Within r2SCAN meta-GGA, La2SeF4 in R-3m is found to have a single-crystal elastic constant C11 of 185 GPa, a single-crystal elastic constant C12 of 93.3 GPa, a single-crystal elastic constant C13 of 45.3 GPa, a single-crystal elastic constant C33 of 166 GPa, a single-crystal elastic constant C44 of 35.2 GPa and a single-crystal elastic constant C14 of 7.6 GPa.
BaAg2GeSe4 in I222 was studied in r²SCAN+rVV10 and r²SCAN, where its average longitudinal optical (LO) phonon energy equals 16 meV.
Ba2Pt2In in Immm was studied in r2SCAN meta-GGA, where its electronic density of states at the Fermi level N(EF) equals 0.58 per eV per atom.
Within r2SCAN meta-GGA, LaAg2 in P6/mmm is found to have a Drude plasma energy ħΩ_p of 4.75 eV, a √⟨v_F²⟩ of 5.32 ×10⁵ m/s, an electrical resistivity times electron MFP of 12.5 ×10⁻¹⁶ Ω m², a ħω_p,min of 3.96 eV, an ωp,max of 5.10 eV and a ρλ product along the best axis of 11.0 ×10⁻¹⁶ Ω m².
tetragonal Er5Pt2Bi intermetallic in I4/mcm was studied in r2SCAN meta-GGA, where its 5d-projected local density of states at the Fermi level per eV per erbium atom equals 0.89, its 5d-projected local density of states at the Fermi level per eV per platinum atom equals 0.13, its 6s-projected local density of states at the Fermi level per eV per bismuth atom equals 0.018 and its 6p-projected local density of states at the Fermi level per eV per bismuth atom equals 0.14.
TaO2 in Pbca (at 600 K) was studied in r2SCAN meta-GGA, where its median free path of the heat carriers equals 23 nm, its thermal-conductivity-weighted median phonon group velocity equals 2.7 km s⁻¹ and its median τph (heat carriers) equals 7.3 ps.
trigonal Fe2Ni intermetallic in P-3m1 was studied in r2SCAN meta-GGA, where its color coordinate L* equals 81, its CIE 1976 a* coordinate equals 1, its colour coordinate b* equals 1 and its C* (CIELAB color) equals 2.
monoclinic cesium rhodium chloride Cs3RhCl6 in C2/m was studied in r²SCAN+rVV10, where its hole effective mass along b equals 8.1 m₀, its effective mass of holes in the a direction equals 12 m₀ and its effective hole mass along the ab-plane normal equals 38 m₀.
Within r2SCAN meta-GGA, ZrSi2 in Cmcm is found to have a longest Si–neighbour distance in the first coordination sphere of 2.980 Å.
rhombohedral copper tin antimonide Cu4SnSb in R-3m was studied in r2SCAN meta-GGA, where its atomic volume equals 17 Å3/atom.
trigonal LuFeTeO6 in P-31c was studied in r²SCAN+U, where its average electron effective mass equals 22.00 m₀.
amorphous yttrium aluminum silicon oxide (Y0.42Al0.32Si0.26O1.63) was studied in r2SCAN meta-GGA (remark: a learned potential made the glass), where its energy of formation equals -3.362 eV per atom.
trigonal LiAl3GeSb2 in P3m1 was studied in r2SCAN meta-GGA, where its heat of formation equals -0.3 eV per atom.
MgB2Se4 in I4/m was studied in r2SCAN meta-GGA, where its mass density equals 4.152 g/cm^3, its avg. NN distance rNN equals 2.161 Å, its a-axis lattice constant equals 7.228 Å, its c equals 5.539 Å and its mean bond length at the Se site for 2-fold coordination equals 2.072 Å.
Within r²SCAN+rVV10, monoclinic TlPbO2Br in P21/m is found to have an E above hull of 41 meV per atom, an E_coh per atom of 3.51 eV per atom, a mass density of 8.26 g/cm^3 and a formation energy with SOC of -0.913 eV per atom.
Within r²SCAN+rVV10, AgBiP2Se6 (2L) (remark: this method failed a lab check: work of separation) is found to have a separation work of 0.261 J/m^2.